DFT results

At the BEEF-vdW level, Ga2CuAuAg (space group Fmm2) (remark: doubtful: it includes the strain energy of another functional's geometry) shows a ΔE_mix vs. I4mm Ag2CuGa2 and I4mm Au2CuGa2 of -11.66 meV per atom.